Compound	Symmetry	Method	Result
monoclinic VMnO4	Cm	r2SCAN+U	nearest-neighbour bond length d(V–O) 1.67 Å; nearest-neighbour bond length d(Mn–O) 1.87 Å
Th2RuBr2	R-3m	r2SCAN+rVV10	nearest-neighbour bond length d(Th–Ru) 2.82 Å; nearest-neighbour bond length d(Th–Br) 3.15 Å
hexagonal AgHfSi	P-6m2	r2SCAN	nearest-neighbour bond length d(Ag–Si) 2.50 Å; nearest-neighbour bond length d(Hf–Ag) 2.95 Å
monoclinic IrCo	Cm	r2SCAN	nearest-neighbour bond length d(Co–Ir) 2.53 Å; closest Co–Co contact distance 2.55 Å
monoclinic ZrGdF7	P2_1	r2SCAN	nearest-neighbour bond length d(Zr–F) 2.01 Å; nearest-neighbour bond length d(Gd–F) 2.21 Å
Ca3PdSn3	C2/m	r2SCAN	nearest-neighbour bond length d(Pd–Sn) 2.69 Å; closest Sn–Sn contact distance 2.89 Å; nearest-neighbour bond length d(Ca–Sn) 3.20 Å
monoclinic ZrCu2TeSeS	C2/m	r2SCAN	nearest-neighbour bond length d(Cu–S) 2.28 Å; nearest-neighbour bond length d(Cu–Se) 2.38 Å; nearest-neighbour bond length d(Cu–Te) 2.51 Å; nearest-neighbour bond length d(Zr–Se) 2.67 Å
AgCu2PSe4	I-42m	r2SCAN	nearest-neighbour bond length d(P–Se) 2.26 Å; nearest-neighbour bond length d(Cu–Se) 2.40 Å; nearest-neighbour bond length d(Ag–Se) 2.65 Å